Calculated properties

Cu1 Hf4 Mn1 in P4/mmm by PBEsol => cell volume (6 atoms) 106.2 Å³
Al4 Ca3 Cu1 in Pmmn by r2SCAN => cell volume 387.7 Å³, number of atoms in the cell 16
Re7 Ti1 in P2/m by PBE => cell volume (8 atoms) 120.5 Å³
fluorotribromomethane (CBr3F) in Pnma by r²SCAN+rVV10 => cell volume (Z = 4) 505.0 Å³
Lu2 Sb1 Te1 in R3m by rSCAN => cell volume (hexagonal axes) 338.8 Å³, number of atoms in the cell 12
B1 O2 P1 S2 in C2 by PBEsol => cell volume 179.1 Å³, number of atoms in the cell 12, volume per atom 14.92 Å³
Al1 Ge3 Sr2 in P-6m2 by r²SCAN-L => cell volume (6 atoms) 152.3 Å³
ordered Zr0.5Ti0.5Si in P2/m by PBE => cell volume (4 atoms) 65.69 Å³, volume per atom 16.42 Å³
B1 indium mononitride by PET-OMAD-S (machine-learned potential) => cell volume 100.6 Å³, number of formula units Z 4
Li1 O6 Rb1 in C2/m by HSE06 => cell volume 235.2 Å³, number of formula units Z 2
C22F14 in P21/c by rVV10 => cell volume 777.4 Å³, number of atoms in the cell 72
As4 Cd1 S1 Y4 in R3m by PBE => cell volume (hexagonal axes) 978.3 Å³, number of formula units Z 3, volume per atom 32.61 Å³
Co1 Ni7 in R-3m by MEAM (force field) => cell volume (hexagonal axes) 262.9 Å³, number of formula units Z 3
Hf2 N1 Zr1 in C2 by HSE06 => cell volume (Z = 4) 283.0 Å³
Pd1 V2 in Cmcm by PBEsol => cell volume 161.0 Å³, number of atoms in the cell 12
Ca2 Hf1 O6 Zr1 in P4/mmm by LDA => cell volume (10 atoms) 132.8 Å³, volume per atom 13.28 Å³
Al1 In1 N4 Sn1 Zn1 in P21 by r²SCAN+rVV10 => cell volume (Z = 2) 207.7 Å³, volume per atom 12.98 Å³
BaMnP2O7 in P-1 by SevenNet-0 (machine-learned potential) => cell volume (22 atoms) 308.1 Å³
Mg2 N1 Sc1 in R-3m by PET-MAD-S 1.6 (machine-learned potential) => cell volume (hexagonal axes, Z = 3) 209.6 Å³
zircon-type LuVO4 in I41/amd by r²SCAN+rVV10 => cell volume 303.1 Å³, number of atoms in the cell 24, volume per atom 12.63 Å³
Cd1 Ge3 I8 in R-3m by rVV10 => cell volume (hexagonal axes, 36 atoms) 1322 Å³
F4 N2 Os1 in C2/m by r2SCAN => cell volume (Z = 4) 456.7 Å³
Cl4 Cu1 Rb1 Tl1 in P21/m by r²SCAN+U+rVV10 => cell volume 396.8 Å³, number of formula units Z 2
Ag1 P1 Te1 in Pnma by r2SCAN => cell volume (Z = 4) 313.4 Å³
Ca1 Pb1 S2 in P4/mmm by revPBE => cell volume 104.3 Å³, number of formula units Z 1, volume per atom 26.08 Å³
Al2 As1 B1 P2 in I-4m2 by PET-OMat-S (machine-learned potential) => cell volume 220.2 Å³, number of formula units Z 2
Cd1 Cu2 Sn1 Te4 in I-42m by LDA => cell volume 452.7 Å³, number of atoms in the cell 16, volume per atom 28.30 Å³
ordered Mg0.5Zn0.5S in I-42d by HSE06 => cell volume 341.0 Å³, number of atoms in the cell 16
Si3H3OBr7·H2O in P1 by r²SCAN+D4 => cell volume 417.4 Å³, number of formula units Z 1
S1 Se1 Te2 Zn4 in I-42m by PBEsol => cell volume (16 atoms) 386.8 Å³, volume per atom 24.18 Å³
Hf6CrSnPb in P-6 by r2SCAN => cell volume 190.3 Å³, number of formula units Z 1
Ga1 In1 Se4 Tl2 in I-42m by PBE => cell volume 460.1 Å³, number of formula units Z 2